First-principles data

Ca3Al2Ge3O12 (space group Ia-3d), at 600 K by r2SCAN => isotopically pure lattice thermal conductivity 5.3 W/(m K), isochoric heat capacity 3.39 MJ/(m³ K), heat capacity weighted anharmonic linewidth percent of frequency 2.7, cubic forces at classical thermal displacements percent of harmonic 20